Calculated properties

| crystal | symmetry | case | method | remark | result |
|---|---|---|---|---|---|
| trigonal HfTaSnC | #164 | - | DFT-r2SCAN | - | interband ε2 (3 eV) 15; interband ε2 (5 eV) 12 |
| Cr2Se2BrCl | Pmm2 | - | DFT-HSE06 | - | calculated band gap 1.07 eV |
| monoclinic BaTeO<sub>3</sub> | #11 | H at an interstitial site | r2SCAN with HSE06 band edges | - | unpaired electrons (charge +1) 0.00; unpaired electrons (charge 0) 1; unpaired electrons (charge -1) 0.00 |
| monoclinic C<sub>2</sub>H<sub>6</sub>Ag<sub>2</sub>N<sub>12</sub> | #15 | - | HSE06 + SOC | The electrons are so heavy that they may hop rather than move in bands, which the calculation assumes | undoped Seebeck coefficient (second, 900 K) 376 μV/K; undoped Seebeck coefficient (third, 900 K) 1005 μV/K |
| Pb2ZnO2Cl2 | C2/m | - | mBJ | - | hole mass (harmonic mean over directions) 1.338 m_e |
| Y4NS3 | I4/mmm | - | DFT-r2SCAN | - | daylight through a 10 nm film 83 %; width of hyperbolic range 0.00 eV; mean interband ε2 from 800 to 2500 nm 16 |
| Mo(110) on a HfO<sub>2</sub>(001) (baddeleyite type) substrate | - | - | r2SCAN+rVV10 with HSE06 band edges | - | electron barrier 1.54 eV |
| tetragonal CsSrCl<sub>3</sub> | - | - | DFT-HSE06 | - | volume 36.1 Å³ per atom |
| tetragonal AgSn<sub>5</sub>As<sub>4</sub> | #139 | - | DFT-r2SCAN | - | mean Bader basin volume (Ag) 23.1 Å³; mean Bader basin volume (Sn) 22.6 Å³; mean Bader basin volume (As) 25.6 Å³ |
| orthorhombic Zr<sub>6</sub>Ru<sub>5</sub>Cu | #71 | - | DFT-r2SCAN | - | colour CIELAB (L*) 75; colour CIELAB (a*) 3; colour CIELAB (b*) 1; colour CIELAB (C*) 3 |
| cuprite (Cu<sub>2</sub>O) | - | +2.25% uniaxial strain along [111] | LDA+U | - | energy relative to the unstrained cell 0.192 meV/atom; uniaxial stress, positive in tension 0.252 GPa |
| Rb2LiNpCl6 | C2/m | - | r2SCAN+U | - | energy above hull 37 meV/atom; density 3.58 g/cm³ |
| orthorhombic AgZn<sub>2</sub>F<sub>5</sub> | #63 | - | DFT-r2SCAN | - | energy above hull 34 meV/atom; cohesive energy 3.48 eV/atom; density 5.38 g/cm³ |
| hexagonal NaSiBO<sub>4</sub> | #173 | - | DFT-r2SCAN | signs depend on the cell's orientation | Pockels coefficient (r13) -0.37 pm/V; Pockels coefficient (r51) -0.16 pm/V; Pockels coefficient (r41) 0.09 pm/V; Pockels coefficient (r33) -0.03 pm/V |
| orthorhombic La<sub>3</sub>Ga<sub>2</sub>Al<sub>3</sub> | #63 | - | DFT-r2SCAN | - | absorption of a small sphere in water (400 to 700 nm) 16 μm²/μm³; absorption of a small sphere in water (700 to 1350 nm) 5.6 μm²/μm³ |
| orthorhombic Sc<sub>3</sub>HfPt<sub>2</sub> | #26 | - | DFT-r2SCAN | - | nearest neighbours (Hf–Pt) 2.66 Å; nearest neighbours (Sc–Pt) 2.67 Å |